TiMn₂₀Si₇ in R3̄ by DFT-r2SCAN → mean atomic volume 11 A^3/atom
PbAlCl₅ in C2/c by r2SCAN+rVV10 → E above hull 89 meV per atom, cohesion energy 3.52 eV per atom, ρ_calc 3.08 g/cm³, formation energy with SOC -1.556 eV per atom
Y₃CSe₂ in Immm by DFT-r2SCAN → daylight transmittance of a 10 nm film 55 %, width of the photon-energy range with hyperbolic dispersion 0.23 eV, avg. Im ε_inter for λ from 800 to 2500 nm 1.7
CoFeGe2O6 in C2/c by r2SCAN+U → maximum phonon frequency 866 cm^-1, highest zone-center longitudinal optical phonon frequency 849 cm^-1, first moment of the normalized phonon density of states 381 cm^-1, Debye temperature θD from the average phonon frequency 731 K, largest frequency gap in the phonon band structure 97 cm^-1, vibrational zero-point energy 70.9 meV per atom